Calculated properties

At the r2SCAN+rVV10 level, Ag3Hg2In3Te8 (space group P-4) shows a bulk modulus of 44 GPa. At the r2SCAN level, a (10-17) slab of Pd3Al5 (space group R-3m) shows a surface energy of 1.41 J/m2. According to r2SCAN with HSE06 band edges, interstitial H in SrVO2(SeO3)F (space group Pbca) (remark: further charges may be stable) has a transition level above valence band (+1/0) of 2.44 eV and a transition level below conduction band (+1/0) of 2.05 eV. According to r2SCAN, BaGeMoO6 (space group P312) has a formation energy of -2.32 eV/atom. According to r2SCAN, BaIr2Be2 (space group Fddd) has a density of 10.05 g/cm³, an energy above competing phases of 132 meV/atom, a cohesive energy of 5.14 eV/atom and a states at Fermi level of 0.27 per eV per atom. At the r2SCAN level, HfNb11 (space group Cmmm) shows a width of hyperbolic range of 0.00 eV and a mean interband ε2 from 800 to 2500 nm of 33. According to r2SCAN, FeGe (space group I4/mmm) has a magnetic moment of 1.20 μB/atom. Experiment gives FeGe (B20, P213) a saturation moment per atom of 0.5 μB (bulk, field-saturated helimagnet). According to r2SCAN+rVV10, Eu4AsSe3 (space group I4/mmm) has an interband ε2 (3 eV) of 4.0 and an interband ε2 (5 eV) of 6.0. According to r2SCAN, Mn2Rh3Si (space group Cmmm) (remark: metallic, and in good metals electrons carry most of the heat) has a bulk over shear modulus of 2.08, a longitudinal sound speed of 5.98 km/s, a transverse sound speed of 3.24 km/s, a mean sound speed of 3.61 km/s, a Debye temperature of 451 K and a minimum lattice thermal conductivity of 1.2 W/(m K). According to r2SCAN+SOC, TiMn3Ga2C2 (space group P3m1) has an orbital moments (spins along c, Ti) of -0.004 μB. At the r2SCAN level, SrHf2CoP4 (space group P3m1) shows a density of 6.74 g/cm³, an energy above competing phases of 133 meV/atom, a cohesive energy of 5.16 eV/atom and a states at Fermi level of 0.37 per eV per atom. According to SG4, Rb2AuCuSe2 (space group C2/m) has an electron effective mass of 0.33 m_e. At the r2SCAN+SOC level, C4H7ONICl (space group P-1) shows a r2SCAN gap with the coupling of 2.89 eV. According to r2SCAN, Sc2Mg (space group P-3m1) has a permittivity at 633 nm (ε1) of -2.8 and a permittivity at 633 nm (ε2) of 17. At the PBEsol level, Ga5AlN5As (space group P3m1) shows a calculated band gap of 0.00 eV. At the HSE06 level, FrNdSe2 (space group R-3m) (remark: 4f levels left out) shows a calculated least direct gap of 3.07 eV, a calculated band gap with spin-orbit coupling of 2.39 eV and a calculated least direct gap with spin-orbit coupling of 2.87 eV. According to r2SCAN, Sc3Te (space group Cmcm) has a plasma frequency of 2.50 eV, a rms Fermi velocity of 2.80 ×10⁵ m/s, a resistivity times mean free path of 22.9 ×10⁻¹⁶ Ω m², a lowest plasma frequency of 1.44 eV, a highest plasma frequency of 3.16 eV and a resistivity times mean free path along best axis of 14.8 ×10⁻¹⁶ Ω m². At the r2SCAN+rVV10 level, amorphous Ge14As12Se74 (remark: a learned potential made the glass) shows a density of 4.184 g/cm³, a Young's modulus of 12.708 GPa, a mean coordination of 2.400, a mean bond length of 2.387 Å and a formation energy of -0.082 eV/atom. According to r2SCAN+rVV10, KCr5Te6Se2 (space group C2/m) has a volume of 25.6 Å³/atom. According to r2SCAN, Au2ScO4 (space group C2/c) has a shear modulus of 49.2 GPa, a Young's modulus of 134 GPa, a Poisson ratio of 0.36, a density of 10.1 g/cm³, a hydrostatic bulk modulus of 163 GPa and a universal anisotropy index of 1.2. According to r2SCAN+rVV10, zinc-blende GaAs (space group F-43m) has a density of 5.34 g/cm³, an energy above competing phases of -441 meV/atom and a cohesive energy of 3.49 eV/atom. In experiments on it, the density is 5.32 g/cm³ (zincblende, 300 K) and the cohesive energy is 3.34 eV per atom (zincblende). At the r2SCAN level, Hf3Al3C (space group Fd-3m) shows a bulk modulus of 144 GPa. At the r2SCAN level, ScAlTeO6 (space group P-31c) (at 300 K) shows a lattice thermal conductivity of 13 W/(m K), an isotopically pure lattice thermal conductivity of 13 W/(m K), a lattice thermal conductivity in 100 nm grains of 8.1 W/(m K), a lattice thermal diffusivity of 4.9 mm²/s, an isochoric heat capacity of 2.66 MJ/(m³ K) and a heat capacity weighted anharmonic linewidth percent of frequency of 0.86. At the r2SCAN+rVV10 level, C3HAg2N3O3 (space group C2/c) shows a distance to the next valence band of 0.14 eV.